Computed values

ordered Cd0.5Zn0.5Te0.75Se0.25 (space group C2); DFT (r2SCAN) (remark: signs depend on the cell's orientation); second-harmonic generation coefficient d23: 44.1 pm/V; second-harmonic generation coefficient d16: -39.2 pm/V; second-harmonic generation coefficient d14: 31.1 pm/V; second-harmonic generation coefficient d22: 1.47 pm/V
TiAl2MgO6 (space group R3), point defect H_O (site 1 of 2), site fraction 1/24; hybrid DFT (HSE06); substitution energy E_sub: 5.11 eV